Computed values

At the PBEsol level, dititanium nitride (Ti2N) (P-3m1) (under +1.2% shear between [11-20] and [1-100]) (remark: without LO-TO splitting) shows a highest-frequency Γ mode without LO–TO splitting of 603 cm⁻¹.
At the HSE06 level, a (110)-oriented surface of Al2Te2Se (Imm2) (Te termination above Al, from the bulk band edges) shows a surface electron affinity χ of 3.57 eV.
At the HSE06 level, a neutral O interstitial in Hf5TaC2 (P3m1) (32-atom cell) shows an electronic DOS in a window of about ±0.4 eV centered on the Fermi energy of 0.459 states/eV per atom.
According to r²SCAN+rVV10, TlIBr (I4/mmm) has a conduction-band effective mass of 0.77 m0.
At the r²SCAN+rVV10 level, GaSnS3 (P21) shows an ω_p of 1.94 eV, an rms Fermi velocity ⟨v_F²⟩^(1/2) of 4.14 ×10⁵ m/s, a ρλ of 54.7 ×10⁻¹⁶ Ω m², a smallest principal plasma frequency of 0.68 eV, a maximum Drude plasma frequency of 2.63 eV and a best-axis ρλ of 28.8 ×10⁻¹⁶ Ω m².
According to LDA, SnAg5 (R32) has an electronic DOS in a window of about ±0.2 eV centered on the Fermi energy of 0.277 states/eV per atom.
According to r2SCAN, Ca3Au2In (P4/mmm) has a real permittivity ε′ at 633 nm of -6.8 and an imaginary part of the dielectric function at 633 nm of 5.0.
At the PBEsol level, a (110)-oriented surface of tungsten dioxide (WO2) (Fm-3m) (6.9 Å thick) shows a vacuum work function of 4.01 eV. As measured, WO2 (P21/c) has a work function of 4.95 eV.